## Y4NiPt3Sb4 (space group P-43m, No. 215)
r²SCAN+rVV10 results
unit cell volume (Z = 1): 274.9 Å³

## Fe2NiPt6 (space group Fmmm, No. 69)
r2SCAN meta-GGA results
conventional cell volume (36 atoms): 511.9 Å³